Calculations on RuAl7 [P4/mmm] with BEEF-vdW yield a volume of the unit cell (Z = 1) of 122.9 Å³. Calculations on Ti2Fe2Co2InSn [R-3m] with r²SCAN yield a volume of the unit cell (hexagonal axes) of 341.0 Å³, a number of atoms in the cell of 24 and a volume per atom of 14.21 Å³. With r²SCAN, we obtain for Sr4SSe3 [Pmmm] a volume of the unit cell (8 atoms) of 240.4 Å³. With DFT-LDA, we obtain for Zr2InB (zirconium indium boride) [P63/mmc] a volume of the unit cell of 150.1 Å³, a number of atoms in the cell of 8 and a volume per atom of 18.76 Å³. Calculations on VNbCN [R3m] with GGA-PBEsol yield a volume of the unit cell (hexagonal axes, 12 atoms) of 117.4 Å³ and a volume per atom of 9.783 Å³. With r²SCAN, we obtain for Cu2ZnGaS4 [I-42m] a volume of the unit cell of 296.3 Å³ and a number of formula units Z of 2. With r²SCAN, we obtain for intermetallic NiRuIr [Imm2] a volume of the unit cell of 76.68 Å³ and a number of formula units Z of 2. Calculations on Rb2Li4PSb [Pmm2] with HISS+SOC yield a volume of the unit cell of 210.5 Å³ and a number of formula units Z of 1. Calculations on Sb3Te5 [P-3m1] with r2SCAN+rVV10 yield a volume of the unit cell (48 atoms) of 1576 Å³. With r²SCAN, we obtain for intermetallic BaMg3Sn2 [C2/m] a volume of the unit cell of 692.9 Å³, a number of formula units Z of 4 and a volume per atom of 28.87 Å³. With r²SCAN, we obtain for Ag4ZnAl [Cmmm] a volume of the unit cell (Z = 2) of 194.5 Å³. Calculations on YB2C2 [P4/mbm] with GGA-PBEsol yield a volume of the unit cell of 99.71 Å³ and a number of atoms in the cell of 10. Calculations on intermetallic WTa [P21/m] with EAM (force field) yield a volume of the unit cell (Z = 2) of 67.28 Å³. Calculations on NaAgGa2Te4 (sodium silver gallium telluride) [I-4] with SOGGA yield a volume of the unit cell (16 atoms) of 500.6 Å³. Calculations on TlInBr2 (thallium indium bromide) [R-3m] with r²SCAN yield a volume of the unit cell (hexagonal axes) of 442.6 Å³, a number of formula units Z of 3 and a volume per atom of 36.88 Å³. Calculations on double perovskite Ba2YBiO6 [Fm-3m] with r²SCAN yield a volume of the unit cell of 638.3 Å³, a number of formula units Z of 4 and a volume per atom of 15.96 Å³.